First-principles data

Q: What does PBEsol give for YIn5N6 (P2/m, #10)?
A: The unit cell volume (12 atoms) is 154.4 Å³ and the volume per atom is 12.87 Å³.

Task: estimate the r²SCAN result for In2Al2AsSb3 (Pm, #6).
Answer: unit cell volume 243.5 Å³, number of formula units Z 1 and volume per atom 30.43 Å³

Task: estimate the rigid-ion Morse (force field) result for Mg2SiGeO6 (R3, #146).
Answer: unit cell volume (hexagonal axes) 287.4 Å³ and number of formula units Z 3

Q: What does r²SCAN give for BaSn(BO3)2 (R-3)?
A: The unit cell volume (hexagonal axes) is 387.6 Å³ and the number of formula units Z is 3.

Task: estimate the GFN1-xTB (tight binding) result for Al3GaP4 (P-43m).
Answer: unit cell volume (8 atoms) 173.4 Å³ and volume per atom 21.67 Å³

Q: What does r²SCAN give for SrPoO3 (P212121, #19)?
A: The unit cell volume is 331.4 Å³ and the number of atoms in the cell is 20.

Task: estimate the rev-vdW-DF2 result for TlPb2S2F (P3m1).
Answer: unit cell volume (6 atoms) 150.4 Å³ and volume per atom 25.06 Å³

Task: estimate the HSE06 result for Ti3CO8 (P1, #1).
Answer: unit cell volume 230.1 Å³ and number of atoms in the cell 12

Task: estimate the r2SCAN+rVV10 result for Sr(OH)2·H2O (Cm, #8).
Answer: unit cell volume 157.4 Å³ and number of formula units Z 2

Q: What does PBEsol give for antifluorite beryllium carbide?
A: The unit cell volume (12 atoms) is 80.10 Å³.

Task: estimate the PBEsol result for In6CrO12 (R-3, #148).
Answer: unit cell volume (hexagonal axes) 681.0 Å³, number of formula units Z 3 and volume per atom 11.95 Å³

Task: estimate the WC result for CaCo2Se4 (Fd-3m, #227).
Answer: unit cell volume (56 atoms) 1170 Å³

Task: estimate the r²SCAN result for HfAg2Cd (Fm-3m, #225).
Answer: unit cell volume 297.8 Å³, number of formula units Z 4 and volume per atom 18.61 Å³

Task: estimate the r²SCAN result for YPt2Si2 (P4/nmm, #129).
Answer: unit cell volume 171.5 Å³, number of formula units Z 2 and volume per atom 17.15 Å³

Q: What does r2SCAN+U+rVV10 give for Na2CrSnBr6 (P1, #1)?
A: The unit cell volume is 291.0 Å³ and the number of formula units Z is 1.

Q: What does r2SCAN+rVV10 give for Pa3Ir3Sb4 (I-43d)?
A: The unit cell volume (Z = 4) is 887.6 Å³.